Simulation summary

PBEsol+D3(BJ) run on MgCdS2O8 (Amm2) finished: unit cell volume = 273.8 Å³, number of atoms in the cell = 24, volume per atom = 11.41 Å³
PBEsol run on UPt₄Au (F-43m) finished: unit cell volume (24 atoms) = 412.2 Å³
r2SCAN+rVV10 run on BaCdOS (P6₃mc) finished: unit cell volume = 187.9 Å³, number of formula units Z = 2
PBEsol run on Ag₅PS₄Cl₂ (Amm2) finished: unit cell volume (24 atoms) = 492.4 Å³
PBEsol run on Cs₂HgSe₂ (C2/m) finished: unit cell volume = 420.9 Å³, number of formula units Z = 2
r2SCAN run on Be₃ZnS₃Te (Pm) finished: unit cell volume = 141.8 Å³, number of formula units Z = 1
r2SCAN run on TlRh₂O₄ (Pnma) finished: unit cell volume (28 atoms) = 330.4 Å³
PBEsol run on Ba₃La₆CoCu₂ (P-31m) finished: unit cell volume = 432.5 Å³, number of atoms in the cell = 12
r2SCAN+SOC run on Ba₂SrCa₇Cd₂ (I4mm) finished: unit cell volume = 1013 Å³, number of atoms in the cell = 24
r2SCAN+rVV10 run on TlTaSe₃ (P6₃mc) finished: unit cell volume = 268.3 Å³, number of formula units Z = 2
PBE run on tetragonal CsPb₂Cl₅ finished: unit cell volume = 1050 Å³, number of formula units Z = 4
r2SCAN run on Na₂Mn₅Sb₄ (R-3m) finished: unit cell volume (hexagonal axes, Z = 3) = 818.7 Å³